DFT results

When positive charge carriers (holes) in Zr6O11 (space group #25) is calculated with r²SCAN + SOC (remark: The undoped crystal's own electrons and holes change the coefficient by 10 μV/K or more up to 10¹⁸ per cm³ at 600 K and up to 10¹⁹ at 900 K, and the second set's often at heavier doping and lower temperature too. Those values hang on the gap, and on giving electrons and holes the same relaxation time. r2SCAN usually makes a gap too narrow. HSE06 gives these bands a gap of 1.15 eV), the Seebeck coefficient S at T = 600 K and doping concentration 1e+18 cm⁻³ is 484 uV/K, the Seebeck coefficient S at T = 600 K and doping concentration 1e+19 cm⁻³ is 425 uV/K, the Seebeck coefficient S at T = 600 K and doping concentration 1e+20 cm⁻³ is 231 uV/K and the Seebeck coefficient S at T = 600 K and doping concentration 1e+21 cm⁻³ is 86 uV/K.

When electron transport in ErAl3(BO3)4 (space group #155) is calculated with HSE06, the Seebeck coefficient S at T = 600 K and doping concentration 1e+18 cm⁻³ is -742 uV/K, the Seebeck coefficient S at T = 600 K and doping concentration 1e+19 cm⁻³ is -544 uV/K, the Seebeck coefficient S at T = 600 K and doping concentration 1e+20 cm⁻³ is -346 uV/K and the Seebeck coefficient S at T = 600 K and doping concentration 1e+21 cm⁻³ is -152 uV/K.

When positive charge carriers (holes) in Zr3TiS8 (space group #166) is calculated with HSE06 + SOC, the Seebeck coefficient S at T = 600 K and doping concentration 1e+18 cm⁻³ is 683 uV/K, the Seebeck coefficient S at T = 600 K and doping concentration 1e+19 cm⁻³ is 485 uV/K, the Seebeck coefficient S at T = 600 K and doping concentration 1e+20 cm⁻³ is 288 uV/K and the Seebeck coefficient S at T = 600 K and doping concentration 1e+21 cm⁻³ is 110 uV/K.

We ran r²SCAN + SOC on positive charge carriers (holes) in BiMgO3 (space group #146) (remark: The undoped crystal's own electrons and holes change the coefficient by 10 μV/K or more up to 10¹⁸ per cm³ at 900 K, and the second set's often at heavier doping and lower temperature too. Those values hang on the gap, and on giving electrons and holes the same relaxation time. r2SCAN usually makes a gap too narrow. HSE06 gives these bands a gap of 1.97 eV) and found that its Seebeck coefficient S at T = 600 K and doping concentration 1e+18 cm⁻³ is 757 uV/K, its Seebeck coefficient S at T = 600 K and doping concentration 1e+19 cm⁻³ is 558 uV/K, its Seebeck coefficient S at T = 600 K and doping concentration 1e+20 cm⁻³ is 360 uV/K and its Seebeck coefficient S at T = 600 K and doping concentration 1e+21 cm⁻³ is 164 uV/K.

When electron transport in NbNiAs (space group #62) is calculated with r²SCAN + SOC (remark: The undoped crystal's own electrons and holes change the coefficient by 10 μV/K or more up to 10²¹ per cm³ at 300 K, up to 10²¹ at 600 K and up to 10²¹ at 900 K, and the second set's often at heavier doping and lower temperature too. Those values, of which some even have their sign reversed, hang on the overlap, and on giving electrons and holes the same relaxation time. r2SCAN can close a real gap. HSE06 gives these bands no gap), the Seebeck coefficient S at T = 600 K and doping concentration 1e+18 cm⁻³ is 4 uV/K, the Seebeck coefficient S at T = 600 K and doping concentration 1e+19 cm⁻³ is 4 uV/K, the Seebeck coefficient S at T = 600 K and doping concentration 1e+20 cm⁻³ is -1 uV/K and the Seebeck coefficient S at T = 600 K and doping concentration 1e+21 cm⁻³ is -42 uV/K.

When positive charge carriers (holes) in CaMo2O7 (space group #4) is calculated with r²SCAN + SOC (remark: The holes are so heavy that they may hop rather than move in bands, which the calculation assumes), the Seebeck coefficient S at T = 600 K and doping concentration 1e+18 cm⁻³ is 864 uV/K, the Seebeck coefficient S at T = 600 K and doping concentration 1e+19 cm⁻³ is 665 uV/K, the Seebeck coefficient S at T = 600 K and doping concentration 1e+20 cm⁻³ is 467 uV/K and the Seebeck coefficient S at T = 600 K and doping concentration 1e+21 cm⁻³ is 268 uV/K.

When electron transport in SrGa2SiO6 (space group #15) is calculated with HSE06 + SOC, the Seebeck coefficient S at T = 600 K and doping concentration 1e+18 cm⁻³ is -476 uV/K, the Seebeck coefficient S at T = 600 K and doping concentration 1e+19 cm⁻³ is -281 uV/K and the Seebeck coefficient S at T = 600 K and doping concentration 1e+20 cm⁻³ is -112 uV/K.

We ran HSE06 + SOC on electron transport in rhombohedral MoS2 and found that its Seebeck coefficient S at T = 600 K and doping concentration 1e+18 cm⁻³ is -693 uV/K, its Seebeck coefficient S at T = 600 K and doping concentration 1e+19 cm⁻³ is -495 uV/K, its Seebeck coefficient S at T = 600 K and doping concentration 1e+20 cm⁻³ is -300 uV/K and its Seebeck coefficient S at T = 600 K and doping concentration 1e+21 cm⁻³ is -128 uV/K.